{"formula": "Ag2Sn3I8", "sg": "C2/m", "xc": "r2SCAN+rVV10", "centre of gravity of the occupied I 5p states with respect to the top of the valence band [eV]": -2.30}